crystal  space group  theory  remark  result
KRuS3  R-3m, no. 166  PET-OMat-S (machine-learned potential)  -  c44 2.92 GPa; νH 0.322; vL (polycrystal) 3.336 km/s; polycrystalline transverse sound velocity 1.710 km/s; Debye temperature (elastic) 198.1 K
RbLiMgS2  I-4m2, no. 119  PET-OMAD-S (machine-learned potential)  -  c44 9.30 GPa; νH 0.244; vL (polycrystal) 4.275 km/s; polycrystalline transverse sound velocity 2.488 km/s; Debye temperature (elastic) 290.2 K
LaRuSn  P4/nmm, no. 129  PET-MAD-S 1.6 (machine-learned potential)  -  c44 18.63 GPa; νH 0.292
ZrW2AlC2  P63/mmc, no. 194  PET-OMAD-S (machine-learned potential)  -  c44 163.1 GPa; νH 0.250; vL (polycrystal) 5.945 km/s; polycrystalline transverse sound velocity 3.431 km/s; Debye temperature (elastic) 484.3 K
IrCo4Ni3  P3m1, no. 156  PET-OMat-S (machine-learned potential)  -  c44 84.91 GPa; νH 0.294; vL (polycrystal) 5.656 km/s; polycrystalline transverse sound velocity 3.057 km/s; Debye temperature (elastic) 449.5 K
NaBaAs  F-43m, no. 216  PBEsol+D3(BJ)  -  c44 8.76 GPa; νH 0.331; vL (polycrystal) 3.417 km/s; polycrystalline transverse sound velocity 1.718 km/s; Debye temperature (elastic) 180.0 K
Cu2ScAlS4  I-42m  PET-OMat-S (machine-learned potential)  -  c44 26.58 GPa; νH 0.371
LuZr4  I4/m, no. 87  PET-OMat-S (machine-learned potential)  -  c44 33.25 GPa; νH 0.347; vL (polycrystal) 3.774 km/s; polycrystalline transverse sound velocity 1.828 km/s; Debye temperature (elastic) 211.8 K
Zr4AuC2As  P-6m2, no. 187  PET-OMat-S (machine-learned potential)  -  c44 67.00 GPa; νH 0.303; vL (polycrystal) 5.387 km/s; polycrystalline transverse sound velocity 2.864 km/s; Debye temperature (elastic) 371.8 K
CaZn2O3  P31m, no. 157  PET-OMAD-S (machine-learned potential)  -  c44 28.16 GPa; νH 0.389; vL (polycrystal) 5.775 km/s; polycrystalline transverse sound velocity 2.462 km/s; Debye temperature (elastic) 348.8 K
Mg2Hg2STe3  P3m1, no. 156  MACE-MPA-0+D3(BJ) (machine-learned potential)  -  c44 11.21 GPa; νH 0.357; vL (polycrystal) 3.227 km/s; polycrystalline transverse sound velocity 1.523 km/s; Debye temperature (elastic) 160.6 K
LaGd2In3  P4/mmm  PET-OMat-S (machine-learned potential)  doubtful: it relaxed to a cell whose proportions differ from the given one's by over 8%  c44 39.91 GPa; νH 0.297; vL (polycrystal) 3.246 km/s; polycrystalline transverse sound velocity 1.745 km/s; Debye temperature (elastic) 189.7 K
LuAlWO6  P312, no. 149  PET-MAD-S 1.6 (machine-learned potential)  -  c44 88.17 GPa; νH 0.281; vL (polycrystal) 6.039 km/s; polycrystalline transverse sound velocity 3.333 km/s; Debye temperature (elastic) 491.6 K
ScTi2Si2  P4/mbm  PET-MAD-S 1.6 (machine-learned potential)  -  c44 109.0 GPa; νH 0.191; vL (polycrystal) 7.653 km/s; polycrystalline transverse sound velocity 4.731 km/s; Debye temperature (elastic) 612.0 K
EuNi2Ga  P63/mmc, no. 194  SevenNet-l3i5 (machine-learned potential)  -  c44 19.46 GPa; νH 0.304; vL (polycrystal) 3.882 km/s; polycrystalline transverse sound velocity 2.061 km/s; Debye temperature (elastic) 259.4 K
HfCo2P2  I4/mmm, no. 139  MACE-MPA-0 (machine-learned potential)  -  c44 74.26 GPa; νH 0.327; vL (polycrystal) 5.792 km/s; polycrystalline transverse sound velocity 2.938 km/s; Debye temperature (elastic) 422.3 K
MnPd2Ni  P4/mmm, no. 123  PET-OMat-S (machine-learned potential)  not the ground state  c44 85.90 GPa; νH 0.309; vL (polycrystal) 4.239 km/s; polycrystalline transverse sound velocity 2.228 km/s; Debye temperature (elastic) 307.3 K
Sr2ScIn3O8  R-3m, no. 166  MACE-MPA-0 (machine-learned potential)  -  c44 28.54 GPa; νH 0.369; vL (polycrystal) 5.493 km/s; polycrystalline transverse sound velocity 2.503 km/s; Debye temperature (elastic) 337.2 K
Si3GeSn2  P3m1, no. 156  MACE-MPA-0 (machine-learned potential)  -  c44 25.23 GPa; νH 0.317; Vickers hardness HV from an empirical formula 3.910 GPa; vL (polycrystal) 4.755 km/s; polycrystalline transverse sound velocity 2.462 km/s; Debye temperature (elastic) 278.6 K
Nb2Co2GaBi  I-42d  MACE-MPA-0 (machine-learned potential)  -  c44 68.59 GPa; νH 0.317; vL (polycrystal) 5.380 km/s; polycrystalline transverse sound velocity 2.786 km/s; Debye temperature (elastic) 359.1 K